First-principles data

| Formula | Space group | Method | Remark | Result |
|---|---|---|---|---|
| BaRhPdSb2 | P4/nmm | DFT-r2SCAN | - | unscreened Drude plasma frequency ħω_p 4.05 eV; minimum principal-axis bare plasma energy ħω_p,min 1.17 eV; energy of the lowest plasmon mode 12.32 eV; quasi-static Q_LSPR (−ε_1/ε_2) at 633 nm 0.28; solar absorptance of an opaque sample 45 %; daylight transmission at 10 nm thickness 45 % |
| hexagonal Os(10-11) on top of 4H SiC(11-20) | - | r2SCAN+rVV10 | this method failed a lab check: work of separation | ideal work of separation 4.33 J/m2 |
| C15H20Cl2SiZr | P-1 | DFT-HSE06 | - | calculated bandgap 3.84 eV |
| Au2SnSb | Pmmn | DFT-r2SCAN | - | incompressibility 90 GPa |